First-principles data

According to LDA, CdScLaLi in F$\bar{4}$3m, #216 has a unit cell volume (16 atoms) of 382.4 Å³. According to r2SCAN, OsSc$_2$Cl$_2$ in P$\bar{3}$m1, #164 has a cell volume V (5 atoms) of 102.8 Å³ and a volume per atom of 20.56 Å³. At the r2SCAN level, Si(CN2)2 in Pn-3m shows a conventional cell volume of 292.9 Å³ and a number of formula units Z of 2. According to PET-OMat-S (machine-learned potential), bcc copper has a unit cell volume (2 atoms) of 23.68 Å³ and a volume per atom of 11.84 Å³. According to rigid-ion Morse (force field), Zn$_3$Mg$_2$O$_5$ in Cm, #8 has a unit cell volume of 236.8 Å³, a number of formula units Z of 2 and a volume per atom of 11.84 Å³. At the LDA level, TlK$_2$Cl$_3$ in Immm, #71 shows a conventional cell volume of 346.2 Å³, a number of formula units Z of 2 and a volume per atom of 28.85 Å³. At the PBEsol level, Ga$_2$BaSi$_4$Te$_{12}$ in I422, #97 shows a volume of the conventional unit cell (38 atoms) of 1301 Å³. At the r2SCAN level, Zr3PtB3 in P2/m shows a unit cell volume (Z = 4) of 385.3 Å³. At the PET-OMAD-S (machine-learned potential) level, cubic aluminium phosphide shows a unit cell volume (8 atoms) of 163.7 Å³ and a volume per atom of 20.46 Å³. At the PBEsol level, ordered In$_{0.5}$Ga$_{0.5}$Sb in Cm, #8 shows a unit cell volume of 252.8 Å³ and a number of atoms in the cell of 8. According to r2SCAN+rVV10, BaLa2O4 in Cmc21 has a volume of the conventional unit cell (Z = 4) of 497.0 Å³. At the r2SCAN level, La$_2$C in Fd$\bar{3}$m, #227 shows a unit cell volume (48 atoms) of 1322 Å³ and a volume per atom of 27.54 Å³. At the HSE06 level, La2AgTiO6 in P21/c shows a unit cell volume of 273.2 Å³ and a number of formula units Z of 2. According to r2SCAN+D4, CuLuSe$_2$ in P2/m, #10 has a unit-cell volume (Z = 2) of 175.3 Å³. According to r2SCAN, ZrSi$_5$Ge$_6$ in C2, #5 has a unit cell volume (24 atoms) of 544.6 Å³. At the r2SCAN+rVV10 level, Al2B3N3P2 in R3m shows a unit cell volume (hexagonal axes, Z = 3) of 305.7 Å³. At the r2SCAN+rVV10 level, ThBiSb in I4/mmm shows a unit cell volume of 365.0 Å³ and a number of formula units Z of 4. According to r2SCAN, GaCuNiGe in Pmc2$_1$, #26 has a cell volume of 110.2 Å³, a number of formula units Z of 2 and a volume per atom of 13.78 Å³. According to r2SCAN+rVV10, ordered In$_{0.5}$Ga$_{0.5}$S in I4/mcm, #140 has a volume of the unit cell (16 atoms) of 359.2 Å³. At the revPBE+D3(BJ) level, AuGa2 in Fm-3m shows a volume of the unit cell (12 atoms) of 225.3 Å³ and a volume per atom of 18.77 Å³. According to PBEsol, Mo$_2$Ba$_3$O$_7$ in I4/mmm, #139 has a unit cell volume (Z = 2) of 343.5 Å³. At the PBE level, GdScO$_3$ (gadolinium scandate) in P3m1, #156 shows a volume of the unit cell of 64.98 Å³ and a number of atoms in the cell of 5. According to GFN1-xTB (tight binding), B$_6$N$_3$As$_2$P in P31m, #157 has a cell volume of 113.9 Å³ and a number of atoms in the cell of 12. According to SevenNet-l3i5 (machine-learned potential), Lu2Si2O7 in C2/m has a unit cell volume of 279.4 Å³ and a number of atoms in the cell of 22. At the optB86b-vdW level, NaOCN (sodium cyanate) in R3m, #160 shows a conventional cell volume (hexagonal axes, 12 atoms) of 169.0 Å³. According to r2SCAN+rVV10, C$_{36}$H$_{34}$CoN$_2$O$_6$ in P$\bar{1}$, #2 has a unit cell volume of 745.0 Å³ and a number of atoms in the cell of 79. According to PBEsol, TaTi2Si3C6 in P3m1 has a volume of the conventional unit cell (12 atoms) of 140.7 Å³. According to r2SCAN, MgCd in Pm-3m has a volume of the unit cell of 41.83 Å³ and a number of formula units Z of 1. According to r2SCAN, AuLiTe in P4/nmm, #129 has a volume of the unit cell of 138.5 Å³ and a number of formula units Z of 2. According to r2SCAN, Sn$_3$Mo$_2$Te$_{10}$ in C2/m, #12 has a cell volume (Z = 2) of 921.9 Å³ and a volume per atom of 30.73 Å³. At the r2SCAN level, hcp magnesium metal in P6$_3$/mmc, #194 shows a unit cell volume (2 atoms) of 45.16 Å³ and a volume per atom of 22.58 Å³. At the r2SCAN+U level, Fe$_2$MgCu$_3$O$_8$ in R$\bar{3}$m, #166 shows a conventional cell volume (hexagonal axes, 42 atoms) of 426.7 Å³.